DFT results

DFT-LDA gives BaGe(BO3)2 [R-3, No. 148] (compare: mixture) a calculated band gap in LDA of 4.33 eV.